Cu3MgY4 in Pmmm; r²SCAN; 450 nm reflectance: 41 %; 550 nm reflectance: 45 %; 633 nm reflectance: 47 %; 650 nm reflectance: 48 %
a-Co–Zr–B–P (82 at.% Co, 7 at.% Zr, 6 at.% B and 5 at.% P); r²SCAN (remark: a learned potential made the glass; some cells are partly ordered); harmonic specific heat at 500 K: 0.422 J/g·K; harmonic specific heat at 600 K: 0.427 J/g·K
CuScSeSrTe2 in Cmcm; r2SCAN+rVV10; average volume per atom: 25.5 A^3/atom
Ba2MnO6Sn in Fm-3m; r2SCAN+U; largest sphere-integrated spin magnetisation: 2.66 Bohr magnetons
CrO8Pt3 in P63mc; r²SCAN; B/G: 2.07; longitudinal wave speed c_L: 5.09 km/s; speed of sound (transverse waves): 2.76 km/s; average speed of sound: 3.08 km/s; T_Debye: 405 K; lower limit of lattice thermal conductivity: 1.2 W m⁻¹ K⁻¹
AlF3H6N2 in C2/m; r2SCAN+rVV10; energy above the ground-state hull: 3 meV/atom; cohesive energy E_c: 4.10 eV per atom; ρ: 2.14 g/cm3
Ba2FN in R-3m, hole-type charge carriers; r2SCAN + spin-orbit coupling (remark: The undoped crystal's own electrons and holes change the coefficient by 10 μV/K or more up to 10¹⁹ per cm³ at 900 K, and the second set's often at heavier doping and lower temperature too. Those values, of which some even have their sign reversed, hang on the gap, and on giving electrons and holes the same relaxation time. r2SCAN usually makes a gap too narrow. HSE06 gives these bands a gap of 1.89 eV); absolute Seebeck coefficient S(T = 300 K) at doping level N = 1e+18 cm⁻³: 798 uV/K; absolute Seebeck coefficient S(T = 300 K) at doping level N = 1e+19 cm⁻³: 599 uV/K; absolute Seebeck coefficient S(T = 300 K) at doping level N = 1e+20 cm⁻³: 402 uV/K; absolute Seebeck coefficient S(T = 300 K) at doping level N = 1e+21 cm⁻³: 206 uV/K
Fe8NbY3 in R3m; r²SCAN; shear elastic modulus: 64.6 GPa; Young's modulus E: 163 GPa; Poisson's ratio (μ): 0.26; ρ: 7.03 g/cm3; inverse volume compressibility: 113 GPa; universal elastic anisotropy index: 0.06
CaIn2Ni2(100) surface in I4/mmm, 6.5 Å thick layer; r²SCAN; avg. NN distance r_NN: 2.562 Å; extent of the slab's atomic coordinates along the surface normal: 4.591 Å; min. internuclear distance: 2.248 Å
CSnY2 in R-3m; LDA; D(E) averaged from about 0.2 eV below to about 0.2 eV above E_F: 0.362 states/eV per atom; Fermi-surface average of v_F: 5.284 10⁵ m/s
Ba5S6Sr in C2/m, electrons in the conduction band; HSE06 + spin-orbit coupling; (PF/τ)_max (300 K): 11 ×10¹⁰ W/(m K² s); (PF/τ)_max (600 K): 28 ×10¹⁰ W/(m K² s); (PF/τ)_max (900 K): 48 ×10¹⁰ W/(m K² s)
CuAl2-type RhZr2; r²SCAN; density of electronic states at ε_F: 1.35 per eV per atom